{"compound": "Fe2RhPt4Cu", "space_group": "P4mm, #99", "method": "r²SCAN", "net magnetic moment [μB/formula unit]": 8.87}